Calculated properties

| crystal | space group | theory | unit cell volume (Z = 2) [Å³] |
|---|---|---|---|
| K2Li3TlO4 | P-1 | r2SCAN meta-GGA | 274.6 |